First-principles data

C₁₆H₂₀Cu₂MgN₂O₂₂ in P-1 was studied in r²SCAN+rVV10, where its stiffness coefficient c44 equals 18.8 GPa, its stiffness coefficient c55 equals 14.3 GPa, its stiffness coefficient c66 equals 11.6 GPa, its stiffness coefficient c14 equals -1.1 GPa, its stiffness coefficient c15 equals 1.2 GPa and its stiffness coefficient c16 equals 7.5 GPa.